[r2SCAN+rVV10] Be6CdH12 (R-3): magnetic moment = 0.00 μB per formula unit
[r²SCAN] U2Pd2In (P4/mbm): magnetic moment = 0.00 μB per formula unit
[PBEsol+SOC] Mn3Ga2Al (Cmmm) (remark: other calculations of this phase find no net moment): magnetic moment per formula unit = 7.52 μB
[HSE06] SmScO3 (Pnma) (remark: 4f moments left out): magnetic moment = 0.00 μB per formula unit
[r²SCAN] Ca2CdN (Cmcm): net moment per formula unit = 0.00 μB
[r²SCAN] CaLaCo4As4 (P4/mmm): magnetic moment = 3.61 μB per formula unit
[r²SCAN] Na4NpO4(OH)3·2H2O (P-1): total magnetic moment per formula unit = 0.00 μB
[r2SCAN+rVV10] RaCO3 (Pnma): total magnetic moment per formula unit = 0.00 μB